We ran r²SCAN+rVV10 on As$_{2}$Cs$_{2}$SrYb (space group P$\bar{4}$m2) and found that its shortest Sr–As distance is 3.03 Å, its shortest Yb–As distance is 3.03 Å and its shortest Cs–As distance is 3.64 Å.
When Ba$_{3}$InIr$_{3}$ (space group Cmcm) is calculated with r2SCAN, the formation energy per atom is -0.3 eV/atom.
We ran GW (G₀W₀@r²SCAN) on 3C-SiC (space group F-43m) and found that its calculated bandgap is 2.6 eV. In experiments on SiC (F-43m), the band gap is 2.39 eV (3C).
We ran HSE06 on Ba$_{3}$Nb$_{2}$O$_{9}$Sr (space group P$\bar{3}$m1) (+1.2% uniaxial strain along [11-20]) and found that its calculated lowest direct bandgap is 4.468 eV.